Computed values

compound  symmetry  system  method  volume [Å³ per atom]
Sr6Ca6SnSi5  P-6  -1.5% biaxial strain in the (0001) plane  PET-MAD-S 1.6+D3(BJ) (machine-learned potential)  29.8
Gd3CuO6  P-1  -  r2SCAN+U  13.4
Cu2InAlS2Se2  P1  at 3 GPa  r²SCAN  20.5
AlGeO3  P-31m  -  GGA-PBEsol  11.7
Cu3Ta8S24  Pm  -  r²SCAN  20.4
Ca2MgNBi  P4/mmm  -  HSE  21.3
K3TlFe2Cl9  Cm  -  r2SCAN+U+rVV10  27.0
ZnInAl2As3Se  R3m  -  HSE  24.4
NiRu3  P63/mmc  -  r²SCAN  12.8
ZrNb2  Cmcm  -  HISS  19.7
CeNi2Al3  P6/mmm  -  r²SCAN  16.1
CuRh5S8  F-43m  -  r²SCAN  17.0
Y2ScGaN4  Cmmm  -  PET-OMAD-S (machine-learned potential)  12.6
C15 HfFe2  Fd-3m  -  HSE  15.2
HfZrB4  P6/mmm  -  r²SCAN  10.1
TbSn3Bi5  P3m1  -  r2SCAN+rVV10  34.6
CsCoZrSe3  P2_1/m  -  r2SCAN+rVV10  27.2
NbMn6Al6Si8  I4mm  -  r²SCAN  12.4
MnPd2Ga  I4/mmm  -  LDA  13.6
V2CTe2  P-3m1  -  r2SCAN+rVV10  17.4
Hf2TaV3C4  C2  -  r2SCAN+D3(BJ)  12.3
Cs3Li2UCl9  P-3m1  -  r2SCAN+U  30.1
RbKAg2Br4  I222  -  r2SCAN+rVV10  31.5
V2CS2  P-3m1  -  r²SCAN  14.1
CaNiC  P4_2/mmc  -  r²SCAN  15.8
SrNi2Sn2  P4/nmm  -  r2SCAN+rVV10  20.4
titanium dibromide (TiBr2)  P-3m1  -  GGA-PBE  29.2
Mg2InN  Cmcm  -  r²SCAN  16.8
IrSeBr  Pmmn  external pressure of 3 GPa  LDA  20.9
MnTi4Te8  R-3m  -  r2SCAN+rVV10  27.0
YCu4Zn2  I4/mmm  +2.25% biaxial strain in the (001) plane  SevenNet-0 (machine-learned potential)  15.5
GaSnSe  R-3m  -  r2SCAN+rVV10  28.1